Simulation summary

Within LDA, NbVMn2 (Fm-3m) is found to have a unit cell volume (Z = 4) of 197.5 Å³.
PbIn (R-3m) was studied in MS2, where its unit cell volume (hexagonal axes) equals 166.1 Å³, its number of formula units Z equals 3 and its volume per atom equals 27.68 Å³.
Mg₂ScO₂(PO₄) (C2/c, #15) was studied in r²SCAN, where its unit cell volume equals 457.6 Å³ and its number of atoms in the cell equals 40.
Within r²SCAN, V₄RuC₃ (R3̄m, #166) is found to have a unit cell volume (hexagonal axes, Z = 3) of 243.4 Å³.
Na2Sc5S6 (R-3m) was studied in r2SCAN+rVV10, where its unit cell volume (hexagonal axes, Z = 3) equals 773.0 Å³ and its volume per atom equals 19.82 Å³.
C₈H₂₄Ge₂InP (P1̄, #2) was studied in r2SCAN+rVV10, where its unit cell volume (72 atoms) equals 723.6 Å³.
GaInN2 (P-4m2) was studied in PET-OMAD-S (machine-learned potential), where its unit cell volume equals 53.38 Å³ and its number of formula units Z equals 1.
Within LDA, PdNi₃Ge₂Si₂ (Pm, #6) is found to have a unit cell volume of 103.6 Å³ and a number of formula units Z of 1.
Within revTPSS, cubic calcium titanate (Pm3̄m, #221) is found to have a unit cell volume (Z = 1) of 58.30 Å³ and a volume per atom of 11.66 Å³.
Within r²SCAN, MgZnTe2 (Pnma) is found to have a unit cell volume of 579.5 Å³, a number of formula units Z of 4 and a volume per atom of 36.22 Å³.
Within PBEsol, NiPt (Amm2) is found to have a unit cell volume (Z = 6) of 155.5 Å³.
RbFeSe₂ (C2/c, #15) was studied in r²SCAN, where its unit cell volume equals 484.6 Å³, its number of atoms in the cell equals 16 and its volume per atom equals 30.29 Å³.